Calculated properties

Cr$_{2}$Fe [Cmcm] by MACE-MPA-0 (machine-learned potential) → unit cell volume 139.8 Å³, number of formula units Z 4
Y$_{2}$AuO$_{2}$ [I4/mmm] by r²SCAN → unit cell volume (10 atoms) 177.8 Å³
LaAlH$_{6}$ [R-3m] by r²SCAN → unit cell volume (hexagonal axes, 24 atoms) 232.1 Å³
BeCdGe$_{2}$As$_{4}$ [I-42m] by PBEsol → unit cell volume (16 atoms) 353.7 Å³